First-principles data

rutile GeO2 (P42/mnm) was studied in rigid-ion Morse (force field), where its minimum optical phonon frequency ω_min at the Γ point (imaginary modes negative) equals 217.8 cm-1.
Within HSE06@PBE, ZnGeN2 (R-3m) (biaxial ε_∥ = -1.2%, (0001) plane) is found to have a calculated energy gap of 2.10 eV. In experiments on unstrained ZnGeN2 (orthorhombic, Pna21), the band gap is 3.3 eV (direct).
K2Pb7 (P-3m1) was studied in r2SCAN, where its total magnetic moment per atom equals 0.00 Bohr magnetons per atom.
Within r2SCAN, the (001) surface plane of rock-salt ZnO (17.1 Å thick) is found to have a conduction band minimum below the vacuum level of 3.86 eV. Experiment gives ZnO (P63mc) a surface electron affinity of 4.2 eV (approximate).
NbMn2Ge2 (I4/mmm) was studied in r2SCAN, where its enthalpy of formation equals -0.11 eV/atom.
Within HSE06, SrGaSbO (R3m) is found to have a calculated smallest direct band-gap energy E_g,dir of 1.75 eV.
Within rSCAN, InAlO3 (R3m) is found to have a calculated lowest direct band-gap energy E_dir of 3.160 eV.
SrAl2Ga2 (P-3m1) was studied in PET-MAD-S 1.6 (machine-learned potential), where its G_Hill equals 18.94 GPa, its E_Hill equals 49.83 GPa, its c11 equals 81.74 GPa, its c12 equals 31.32 GPa, its c13 equals 36.10 GPa and its c33 equals 47.46 GPa.
Within PBE+D3(BJ), 2H-SnS2 (biaxial ε_∥ = -1%, (0001) plane) is found to have a cell volume per atom of 22.3 Å³/atom.
Within HSE06, RbLuCdF6 (P-6) is found to have a calculated smallest direct band-gap energy E_g,dir of 7.20 eV.
rutile IrO2 was studied in MS2, where its D(E) averaged from about 0.2 eV below to about 0.2 eV above E_F equals 0.484 states/eV per atom.
Bi2MgS4 (C2/m) was studied in r2SCAN+rVV10, where its total magnetic moment per atom equals 0.00 Bohr magnetons per atom.
Within r2SCAN+rVV10, Cs2Te (Pnma) is found to have an electron Fröhlich coupling constant α of 2.45, a binding energy of the large electron polaron of 29.5 meV, an average LO phonon energy of 12 meV and a static dielectric constant ε_0 in the Fröhlich polaron model of 8.8.
B3 BeTe (biaxial ε_∥ = -1.6%, (001) plane) was studied in PBEsol, where its polycrystalline P-wave velocity equals 4.827 km/s, its polycrystalline shear wave velocity equals 2.836 km/s and its elastic-constant Debye temperature T_D equals 336.0 K.
Within r2SCAN+rVV10, the (10-14) surface plane of Mg2PtTe (R-3m) (remark: perhaps lowered by a distortion) is found to have a surface energy γ of 0.23 J/m2.
Within an independent-particle absorption spectrum (PBEsol, shifted to HSE06's gap), Cs2VOF5 (I4mm) (gap: HSE06, wavelength: 589, thickness: 500) is found to have an Abbe's number of 37.4.